Simulation summary

Pd3Te2(1 0 0) slab [No. 63], 3.9 Å film by PBEsol+DMFT => electronic specific-heat coefficient γ 7.585 mJ/(mol K²)
Nb(0 0 1) slab [No. 66], 4.8 Å film by PBEsol+DMFT => electronic specific-heat coefficient γ 3.549 mJ/(mol K²)
WMo2Al [No. 131] by PBEsol+DMFT => electronic specific-heat coefficient γ 4.348 mJ/(mol K²)
Co4LiZnGe2 [P4/mmm] by PBEsol+DMFT => electronic specific-heat coefficient γ 8.592 mJ/(mol K²)